Simulation summary

Formula & Space group & Method & Remark & Result \\
\hline
KHS & I4mm & PET-MAD-S 1.6 (machine-learned potential) & - & cell volume 150.7 Å³; number of atoms in the cell 6; volume per atom 25.12 Å³ \\
Zr2N2Te & I4/mmm & r²SCAN+rVV10 & - & cell volume 173.1 Å³; number of formula units Z 2; volume per atom 17.31 Å³ \\
MgHg(SCN)$_{4}$ & #2 & DFT-r2SCAN & - & cell volume 266.4 Å³; number of atoms in the cell 14 \\
TiMo2SiN2 & P4mm & TM & - & cell volume (6 atoms) 71.64 Å³ \\
K$_{3}$Y$_{3}$Sb$_{4}$ & #220 & DFT-r2SCAN & - & cell volume 1484 Å³; number of formula units Z 4; volume per atom 37.09 Å³ \\
TiAl4 & I4/m & SOGGA & - & cell volume 157.7 Å³; number of atoms in the cell 10; volume per atom 15.77 Å³ \\
Y$_{2}$HgO$_{4}$ & #12 & DFT-r2SCAN & - & cell volume 415.2 Å³; number of formula units Z 4 \\
Sn$_{3}$Si & #115 & SevenNet-0 (machine-learned potential) & - & cell volume 126.9 Å³; number of formula units Z 1 \\
Y$_{6}$CoO$_{12}$ & #148 & DFT-r2SCAN & - & cell volume (hexagonal axes, 57 atoms) 745.9 Å³ \\
PtZn$_{2}$Al & #194 & OFR2 & - & cell volume 122.1 Å³; number of atoms in the cell 8 \\
CaLaNiCu & Amm2 & PET-OMAD-S (machine-learned potential) & doubtful: it relaxed to a cell whose proportions differ from the given one's by over 8% & cell volume (Z = 2) 176.7 Å³ \\
AgCuPt & #216 & PET-OMat-S (machine-learned potential) & - & cell volume 204.6 Å³; number of formula units Z 4 \\
Lu$_{2}$Si$_{2}$O$_{7}$ & #12 & r²SCAN+rVV10 & - & cell volume 275.4 Å³; number of atoms in the cell 22; volume per atom 12.52 Å³ \\
Hf$_{4}$ZrN$_{4}$ & #87 & DFT-r2SCAN & - & cell volume (18 atoms) 233.6 Å³ \\
Mg$_{2}$TeH$_{2}$ & #139 & DFT-PBEsol & - & cell volume (Z = 2) 144.2 Å³; volume per atom 14.42 Å³ \\
Cu$_{4}$VO$_{4}$ & #71 & r²SCAN+U & - & cell volume (18 atoms) 210.8 Å³ \\
In$_{5}$AlAsNSb$_{4}$ & #6 & PET-OMAD-S (machine-learned potential) & - & cell volume (Z = 1) 343.9 Å³ \\
C$_{6}$H$_{8}$FNO$_{2}$ & #76 & HSE06+D3 & - & cell volume (72 atoms) 598.2 Å³; volume per atom 8.308 Å³ \\
Ru2ZrN & Cmmm & MACE-MPA-0 (machine-learned potential) & - & cell volume 109.6 Å³; number of formula units Z 2 \\
Pt4CuAgGa2 & Cmmm & vdW-DF3-opt2 & - & cell volume (Z = 2) 235.6 Å³ \\
Bi$_{2}$O$_{2}$S & #164 & DFT-PBEsol & - & cell volume 91.17 Å³; number of formula units Z 1 \\
AlB2-type NbB$_{2}$ & - & vdW-DF2 & - & cell volume (Z = 1) 29.04 Å³ \\
Ta7Cr & Cmmm & DFT-r2SCAN & - & cell volume (Z = 2) 276.0 Å³ \\
Ba$_{4}$Mn$_{3}$O$_{10}$ & #64 & r²SCAN+U & - & cell volume (68 atoms) 955.4 Å³; volume per atom 14.05 Å³ \\